Simulation summary

[r2SCAN meta-GGA] LaMgRh2Ga2 (space group P-3m1): unscreened free-electron (Drude) plasma energy = 3.87 eV, minimum unscreened plasma energy over polarizations = 2.54 eV, first (lowest) plasmon energy = 13.94 eV, −ε′/ε″ (633 nm) = 0.35, opaque-surface solar absorptance α_sol = 42 %, T_lum (film thickness 10 nm) = 31 %
[r²SCAN+rVV10] AuBiCaSe₃ (space group P2₁/m): unscreened free-electron (Drude) plasma energy = 1.56 eV, minimum unscreened plasma energy over polarizations = 0.18 eV, first (lowest) plasmon energy = 16.03 eV, opaque-surface solar absorptance α_sol = 63 %, T_lum (film thickness 10 nm) = 37 %, width of the hyperbolic frequency range = 0.00 eV
[r2SCAN meta-GGA] Cu₂Pt₂Y (space group I4/mmm): unscreened free-electron (Drude) plasma energy = 4.35 eV, minimum unscreened plasma energy over polarizations = 3.68 eV, −ε′/ε″ (633 nm) = 0.08, opaque-surface solar absorptance α_sol = 43 %, T_lum (film thickness 10 nm) = 25 %, width of the hyperbolic frequency range = 0.00 eV
[r2SCAN meta-GGA] Pd₃Te (space group Fm3̄m): unscreened free-electron (Drude) plasma energy = 5.88 eV, first (lowest) plasmon energy = 16.50 eV, −ε′/ε″ (633 nm) = 0.00, opaque-surface solar absorptance α_sol = 39 %, T_lum (film thickness 10 nm) = 25 %, average imaginary part of the interband relative permittivity (800–2500 nm) = 24
[r2SCAN meta-GGA] HfSnTi₂ (space group P4/mmm): unscreened free-electron (Drude) plasma energy = 2.83 eV, minimum unscreened plasma energy over polarizations = 2.72 eV, first (lowest) plasmon energy = 17.24 eV, −ε′/ε″ (633 nm) = 0.07, opaque-surface solar absorptance α_sol = 45 %, T_lum (film thickness 10 nm) = 27 %
[r2SCAN meta-GGA] NiRh₂Se₂ (space group Ibam): unscreened free-electron (Drude) plasma energy = 2.54 eV, minimum unscreened plasma energy over polarizations = 2.02 eV, first (lowest) plasmon energy = 21.18 eV, −ε′/ε″ (633 nm) = 0.12, opaque-surface solar absorptance α_sol = 39 %, T_lum (film thickness 10 nm) = 18 %
[r²SCAN+rVV10] AsCa (space group P6₃/mmc): unscreened free-electron (Drude) plasma energy = 4.94 eV, minimum unscreened plasma energy over polarizations = 1.10 eV, first (lowest) plasmon energy = 6.62 eV, interband absorption onset energy = 2.05 eV, opaque-surface solar absorptance α_sol = 57 %
[r2SCAN meta-GGA] LiMgTl (space group P6₃/mmc): unscreened free-electron (Drude) plasma energy = 6.59 eV, minimum unscreened plasma energy over polarizations = 6.47 eV, first (lowest) plasmon energy = 10.61 eV, −ε′/ε″ (633 nm) = 1.3, opaque-surface solar absorptance α_sol = 22 %, T_lum (film thickness 10 nm) = 27 %